{"formula": "SrRu₂P₂", "sg": "Fmmm", "xc": "GGA-PBEsol", "volume of the conventional unit cell [Å³]": 354.3, "number of formula units Z": 4}
{"formula": "CuAgGa₄As₂S₄", "sg": "C222", "xc": "HSE", "volume of the conventional unit cell (24 atoms) [Å³]": 509.8, "volume per atom [Å³]": 21.24}
{"formula": "GeTi2O6", "sg": "C2", "xc": "MACE-MPA-0 (machine-learned potential)", "volume of the conventional unit cell (Z = 2) [Å³]": 327.2}
{"formula": "Hf₅MoSi₄", "sg": "P4/m", "xc": "PET-OMat-S (machine-learned potential)", "volume of the conventional unit cell (10 atoms) [Å³]": 174.0}
{"formula": "Nb", "sg": "Im-3m", "xc": "r²SCAN", "volume of the conventional unit cell [Å³]": 36.02, "number of atoms in the cell": 2, "volume per atom [Å³]": 18.01}
{"formula": "Li₄(OH)₃I", "sg": "P2₁/m", "xc": "r²SCAN", "volume of the conventional unit cell (Z = 2) [Å³]": 294.4}
{"formula": "Al2Te3", "sg": "C2/c", "xc": "GGA-PBEsol", "volume of the conventional unit cell [Å³]": 534.7, "number of formula units Z": 4}
{"formula": "Cs₃Mo₂Cl₉", "sg": "R3m", "xc": "r2SCAN+rVV10", "volume of the conventional unit cell (hexagonal axes) [Å³]": 1192, "number of formula units Z": 3}
{"formula": "Ba2TcSe4", "sg": "I4/mmm", "xc": "GGA-PBEsol", "volume of the conventional unit cell (Z = 2) [Å³]": 378.0, "volume per atom [Å³]": 27.00}
{"formula": "KNaSr₄Ti₄Ta₂N₁₂", "sg": "P4/nmm", "xc": "r²SCAN", "volume of the conventional unit cell [Å³]": 718.6, "number of formula units Z": 2}
{"formula": "Ca4N2HCl", "sg": "R-3m", "xc": "GGA-PBEsol", "volume of the conventional unit cell (hexagonal axes) [Å³]": 408.0, "number of atoms in the cell": 24}
{"formula": "CaTiF₆", "sg": "Fm3̄m", "xc": "HSE", "volume of the conventional unit cell (32 atoms) [Å³]": 562.6}